First-principles data

When Gd2Rh6BC (Fm-3m, cubic) is calculated with PBEsol+DMFT, the Sommerfeld coefficient γ is 19.35 mJ/(mol K²). We ran r²SCAN on LaNiPdGe2 (I-4m2, tetragonal) and found that its distance to the convex hull is 51 meV per atom, its cohesion energy is 4.85 eV atom⁻¹, its Fermi-level density of states is 0.63 per eV per atom, its bare electronic specific heat coefficient γ is 7.45 mJ/(mol K²) and its mass density is 8.08 g/cm^3. When Rb4AgZn3F12 (Im-3m, cubic) is calculated with r²SCAN, the distance to the convex hull is 19 meV per atom, the cohesion energy is 3.65 eV atom⁻¹, the Fermi-level density of states is 0.24 per eV per atom, the bare electronic specific heat coefficient γ is 11.2 mJ/(mol K²) and the mass density is 4.98 g/cm^3. When Ca2MgIn9 (P4/mmm, tetragonal) is calculated with r²SCAN, the distance to the convex hull is 25 meV per atom, the cohesion energy is 2.59 eV atom⁻¹, the Fermi-level density of states is 0.43 per eV per atom, the bare electronic specific heat coefficient γ is 12.0 mJ/(mol K²) and the mass density is 6.23 g/cm^3. When PdRh2Te6 (P-31m, trigonal) is calculated with r2SCAN+rVV10, the distance to the convex hull is 9 meV per atom, the cohesion energy is 3.88 eV atom⁻¹, the Fermi-level density of states is 0.40 per eV per atom, the bare electronic specific heat coefficient γ is 8.46 mJ/(mol K²), the mass density is 8.23 g/cm^3 and the formation enthalpy with spin-orbit coupling is -0.424 eV atom⁻¹. We ran r2SCAN+rVV10 on Y3Te2Se (I4/mmm, tetragonal) and found that its distance to the convex hull is 69 meV per atom, its cohesion energy is 5.15 eV atom⁻¹, its Fermi-level density of states is 0.51 per eV per atom, its bare electronic specific heat coefficient γ is 7.20 mJ/(mol K²), its mass density is 6.09 g/cm^3 and its formation enthalpy with spin-orbit coupling is -1.684 eV atom⁻¹. When HfV4O12 (P21, monoclinic) is calculated with r2SCAN, harmonic, at constant volume, the r2SCAN harmonic phonon heat capacity at 298 K is 306 J/(mol K). When Pd5Ni4 (Immm, orthorhombic) is calculated with PBEsol+DMFT, the Sommerfeld coefficient γ is 141.57 mJ/(mol K²). We ran r2SCAN+rVV10 on Na3Pu3SbSe8 (R-3m, rhombohedral) and found that its distance to the convex hull is 22 meV per atom, its cohesion energy is 4.04 eV atom⁻¹, its Fermi-level density of states is 0.72 per eV per atom, its bare electronic specific heat coefficient γ is 25.6 mJ/(mol K²), its mass density is 6.29 g/cm^3 and its formation enthalpy with spin-orbit coupling is -1.444 eV atom⁻¹. We ran PBEsol+DMFT on V2FePd5 (P-4m2) (on the lattice of V2FeCu5) and found that its Sommerfeld coefficient γ is 14.384 mJ/(mol K²). When La2AgAu3 (Imm2) is calculated with r²SCAN, the distance to the convex hull is 51 meV per atom, the cohesion energy is 4.21 eV atom⁻¹, the Fermi-level density of states is 0.49 per eV per atom, the bare electronic specific heat coefficient γ is 6.96 mJ/(mol K²), the mass density is 10.65 g/cm^3 and the formation enthalpy with spin-orbit coupling is -0.725 eV atom⁻¹. When ScIn2S4 (Imma, orthorhombic) is calculated with r²SCAN, the distance to the convex hull is 83 meV per atom, the cohesion energy is 4.13 eV atom⁻¹, the Fermi-level density of states is 0.40 per eV per atom, the bare electronic specific heat coefficient γ is 6.58 mJ/(mol K²) and the mass density is 4.09 g/cm^3.